Sc5Mg2Co2 (Cmce) / r2SCAN / quadrupole coupling size (Co) 38.8 MHz / highest NQR line (Co) 8.30 MHz
SrAlGeF (P4/nmm) / r2SCAN / quadrupole coupling size (Al) 0.522 MHz / highest NQR line (Al) 0.157 MHz / field gradient Vzz (Ge) -1.67 ×10²¹ V/m² / field gradient's asymmetry (Ge) 0.00 / quadrupole coupling size (Ge) 7.92 MHz / highest NQR line (Ge) 1.32 MHz
Bi₂Au₃Sb (Cmcm, no. 63) / r2SCAN+rVV10 / quadrupole coupling size (Sb) 53.0 MHz / highest NQR line (Sb) 15.5 MHz
CuNiNb₆ (I4/mmm, no. 139) / r2SCAN / quadrupole coupling size (Cu) 7.24 MHz / highest NQR line (Cu) 3.62 MHz
K2AuCl4 (P4/mmm) / r2SCAN+rVV10 / quadrupole coupling size (Cl) 32.8 MHz / highest NQR line (Cl) 16.4 MHz
InScGe (Cmcm, no. 63) / r2SCAN / quadrupole coupling size (In) 183 MHz / highest NQR line (In) 29.4 MHz / field gradient Vzz (Ge) -5.32 ×10²¹ V/m² / field gradient's asymmetry (Ge) 0.13 / quadrupole coupling size (Ge) 25.2 MHz / highest NQR line (Ge) 4.19 MHz
Ba2V2OSe2F2 (I4/mmm) / r2SCAN / quadrupole coupling size (V) 9.16 MHz / highest NQR line (V) 1.95 MHz / field gradient Vzz (O) -4.27 ×10²¹ V/m² / field gradient's asymmetry (O) 0.00 / quadrupole coupling size (O) 2.64 MHz / highest NQR line (O) 0.792 MHz
AlIn₃Zn₄Sr₂ (P-4m2, no. 115) / r2SCAN / quadrupole coupling size (Al) 5.64 MHz / highest NQR line (Al) 1.69 MHz
Bi₂MnTi₄ (I4/mcm, no. 140) / r2SCAN / quadrupole coupling size (Mn) 10.6 MHz / highest NQR line (Mn) 3.19 MHz / field gradient Vzz (Bi) 19.3 ×10²¹ V/m² / field gradient's asymmetry (Bi) 0.39 / quadrupole coupling size (Bi) 197 MHz / highest NQR line (Bi) 32.5 MHz
Ti5MoAl2 (I4/mmm) / r2SCAN / quadrupole coupling size (Al) 5.99 MHz / highest NQR line (Al) 1.80 MHz
Rb2AcPuO6 (Fm-3m) / r2SCAN+U / quadrupole coupling size (O) 3.00 MHz / highest NQR line (O) 0.900 MHz
Cu₂CaF₁₁ (I4/mcm, no. 140) / r2SCAN / quadrupole coupling size (Cu) 58.9 MHz / highest NQR line (Cu) 29.4 MHz
Ni₂ZrCaAs₂ (P6₃/mmc, no. 194) / r2SCAN / quadrupole coupling size (Zr) 2.80 MHz / highest NQR line (Zr) 0.841 MHz / field gradient Vzz (Ni) 2.75 ×10²¹ V/m² / field gradient's asymmetry (Ni) 0.00 / quadrupole coupling size (Ni) 10.8 MHz / highest NQR line (Ni) 5.40 MHz
HfNi6Ga (P4/mmm) / r2SCAN / quadrupole coupling size (Ga) 0.846 MHz / highest NQR line (Ga) 0.423 MHz
Ba₂RbIO₆ (R-3, no. 148) / r2SCAN / quadrupole coupling size (Ba) 39.2 MHz / highest NQR line (Ba) 19.6 MHz / field gradient Vzz (I) -0.123 ×10²¹ V/m² / field gradient's asymmetry (I) 0.00 / quadrupole coupling size (I) 2.05 MHz / highest NQR line (I) 0.615 MHz
NaMgBO3 (C2/c) / r2SCAN / quadrupole coupling size (Mg) 3.16 MHz / highest NQR line (Mg) 0.874 MHz / field gradient Vzz (B) 2.78 ×10²¹ V/m² / field gradient's asymmetry (B) 0.01 / quadrupole coupling size (B) 2.73 MHz / highest NQR line (B) 1.36 MHz
NaUF₅·H₂O (P2₁/c, no. 14) / r2SCAN+U / quadrupole coupling size (O) 9.02 MHz / highest NQR line (O) 2.46 MHz
NaMnZrS3 (Cmcm) / r2SCAN / quadrupole coupling size (Mn) 31.5 MHz / highest NQR line (Mn) 9.32 MHz / field gradient Vzz (Zr) -2.58 ×10²¹ V/m² / field gradient's asymmetry (Zr) 0.20 / quadrupole coupling size (Zr) 11.0 MHz / highest NQR line (Zr) 3.27 MHz
La2NiPt3As4 (P-4m2) / r2SCAN / quadrupole coupling size (Ni) 1.99 MHz / highest NQR line (Ni) 0.997 MHz
SrAu3Al2 (Pnma) / r2SCAN / quadrupole coupling size (Al) 3.91 MHz / highest NQR line (Al) 1.07 MHz
In₅CuPtLa (Imm2, no. 44) / r2SCAN / quadrupole coupling size (Cu) 8.67 MHz / highest NQR line (Cu) 4.58 MHz
InZnLiCl₆ (P-31c, no. 163) / r2SCAN / quadrupole coupling size (Zn) 0.238 MHz / highest NQR line (Zn) 0.071 MHz / field gradient Vzz (In) 1.20 ×10²¹ V/m² / field gradient's asymmetry (In) 0.00 / quadrupole coupling size (In) 22.3 MHz / highest NQR line (In) 3.72 MHz
YbKS₂ (R-3m, no. 166) / r2SCAN / quadrupole coupling size (S) 2.79 MHz / highest NQR line (S) 1.40 MHz
Pd₈Ti₂Mg (C2/m, no. 12) / r2SCAN / quadrupole coupling size (Ti) 5.13 MHz / highest NQR line (Ti) 1.09 MHz
ScTiO (P4/nmm) / r2SCAN / quadrupole coupling size (Ti) 16.0 MHz / highest NQR line (Ti) 3.40 MHz / field gradient Vzz (O) -0.82 ×10²¹ V/m² / field gradient's asymmetry (O) 0.93 / quadrupole coupling size (O) 0.507 MHz / highest NQR line (O) 0.135 MHz
RbNa2PdO2 (Pnnm) / r2SCAN / quadrupole coupling size (Na) 5.71 MHz / highest NQR line (Na) 2.88 MHz / field gradient Vzz (O) -7.51 ×10²¹ V/m² / field gradient's asymmetry (O) 0.31 / quadrupole coupling size (O) 4.65 MHz / highest NQR line (O) 1.37 MHz
La6CoNiIn2 (P-1) / r2SCAN / quadrupole coupling size (Ni) 20.4 MHz / highest NQR line (Ni) 10.2 MHz / field gradient Vzz (In) -2.02 ×10²¹ V/m² / field gradient's asymmetry (In) 0.79 / quadrupole coupling size (In) 37.7 MHz / highest NQR line (In) 5.96 MHz
ZrNF (zirconium nitride fluoride) (P2₁/c, no. 14) / r2SCAN / quadrupole coupling size (N) 0.246 MHz / highest NQR line (N) 0.237 MHz / field gradient Vzz (F) -4.28 ×10²¹ V/m² / field gradient's asymmetry (F) 1
CuCaCs₂Br₅ (Cmc2₁, no. 36) / r2SCAN+rVV10 / quadrupole coupling size (Cu) 16.6 MHz / highest NQR line (Cu) 8.83 MHz
Ti2TaZn3 (P4/mmm) / r2SCAN / quadrupole coupling size (Ta) 1578 MHz / highest NQR line (Ta) 338 MHz
PdZnAl (I4mm) / r2SCAN / quadrupole coupling size (Zn) 7.98 MHz / highest NQR line (Zn) 2.39 MHz / field gradient Vzz (Al) -0.63 ×10²¹ V/m² / field gradient's asymmetry (Al) 0.00 / quadrupole coupling size (Al) 2.24 MHz / highest NQR line (Al) 0.673 MHz
MoNbRa₂O₆ (Fm-3m, no. 225) / r2SCAN+U / quadrupole coupling size (O) 2.36 MHz / highest NQR line (O) 0.708 MHz